Calculated properties

formula	space group	theory	conduction-band effective mass [m₀]
TlScCdF6	No. 149	r²SCAN	0.70
LiSnBr3	No. 36	rev-vdW-DF2	0.84